* ZnSnAs2 (zinc tin diarsenide) (space group Ama2, #40): PET-OMAD-S (machine-learned potential) unit cell volume 800.9 Å³, number of atoms in the cell 32
* Li3Ag2F4 (space group R-3m, #166): r2SCAN unit cell volume (hexagonal axes) 276.5 Å³, number of formula units Z 3
* Ru3Al2Si (space group P2/m): PET-MAD-S 1.6 (machine-learned potential) unit cell volume 77.31 Å³, number of atoms in the cell 6
* In5GaAs6 (space group P-4m2, #115): r2SCAN unit cell volume (Z = 1) 329.9 Å³
* Sc3B5N8 (space group Pmm2, #25): rev-vdW-DF2 unit cell volume 158.7 Å³, number of formula units Z 1
* Ag3NbS4 (space group P-43m, #215): r2SCAN unit cell volume 221.9 Å³, number of atoms in the cell 8, volume per atom 27.74 Å³
* LiSiS2 (space group P2/m): HSE06 unit cell volume 151.0 Å³, number of formula units Z 2
* La4SnTeSe2 (space group I4/mmm, #139): SevenNet-0 (machine-learned potential) unit cell volume 510.4 Å³, number of formula units Z 2
* La8PtIn2 (space group C2/m, #12): r2SCAN unit cell volume (Z = 2) 704.4 Å³, volume per atom 32.02 Å³
* PdTl2Cl6 (space group Fm-3m): PBEsol unit cell volume 893.1 Å³, number of formula units Z 4
* Ta4GeP3 (space group C2, #5): PBEsol unit cell volume (16 atoms) 254.3 Å³, volume per atom 15.89 Å³
* H2GaCl5 (space group P1, #1): rVV10 unit cell volume 180.2 Å³, number of formula units Z 1